DFT results

Crystal  Space group  Method  Result
cubic BaFeO3  Pm-3m  TM  unit cell volume 60.20 Å³; number of formula units Z 1
Zr2S3Se  P3m1  PBE+D3(BJ)  unit cell volume 135.9 Å³; number of formula units Z 1; volume per atom 22.64 Å³
orthorhombic AsNaO5Tc  Pna21  r2SCAN  unit cell volume 903.0 Å³; number of formula units Z 8
tetragonal AgCu2Ni  P4/mmm  r2SCAN  unit cell volume (4 atoms) 50.40 Å³
tetragonal BBaIr2P  I4mm  r2SCAN  unit cell volume 187.3 Å³; number of atoms in the cell 10
SnO2  P42/nmc  HSE06  unit cell volume 68.23 Å³; number of atoms in the cell 6
monoclinic ordered In0.5Ga0.5As0.5P0.5  Cm  PBE  unit cell volume (32 atoms) 799.4 Å³
tetragonal Ge6Ni4Sr  I-42m  r2SCAN  unit cell volume (22 atoms) 354.4 Å³; volume per atom 16.11 Å³
La4In5Te13  Pbam  LDA  unit cell volume 1408 Å³; number of atoms in the cell 44
BaFe2Ga5  C2/m  PET-OMat-S (machine-learned potential)  unit cell volume 312.1 Å³; number of formula units Z 2
cubic IrPtSi  F-43m  PBE  unit cell volume (12 atoms) 206.0 Å³
monoclinic Ni5O6  C2/m  r2SCAN  unit cell volume (22 atoms) 208.3 Å³; volume per atom 9.470 Å³
rhombohedral MgO2Zn  R-3m  PBEsol  unit cell volume (hexagonal axes) 114.5 Å³; number of formula units Z 3; volume per atom 9.540 Å³
cubic S3Se  Im-3m  AM05  unit cell volume 142.1 Å³; number of atoms in the cell 8; volume per atom 17.76 Å³
tetragonal ordered CoMoSi1.5Ge0.5  P4mm  r2SCAN  unit cell volume (8 atoms) 99.86 Å³
Zn4Se2STe  Pm  optB88-vdW  unit cell volume 197.6 Å³; number of formula units Z 1
tetragonal Ag3Pt4Sn  I4/mmm  PET-OMAD-S (machine-learned potential)  unit cell volume 256.9 Å³; number of atoms in the cell 16; volume per atom 16.05 Å³
CsInTe2  I4/mcm  r²SCAN+rVV10  unit cell volume (Z = 4) 621.4 Å³
Al6As5Sb  P3m1  PBEsol  unit cell volume 287.1 Å³; number of atoms in the cell 12
Sr2PdAuIn4  Amm2  MACE-MPA-0 (machine-learned potential)  unit cell volume (Z = 2) 413.4 Å³
monoclinic Cu2LaLuO5  Cm  PBEsol  unit cell volume 229.3 Å³; number of formula units Z 2; volume per atom 12.74 Å³
CNb2S MAX phase  P63/mmc  r2SCAN  unit cell volume (Z = 2) 110.5 Å³
orthorhombic HfN2V3  Amm2  r²SCAN+rVV10  unit cell volume (12 atoms) 139.7 Å³
CoCrN2  I-42d  r²SCANh  unit cell volume (16 atoms) 169.8 Å³; volume per atom 10.61 Å³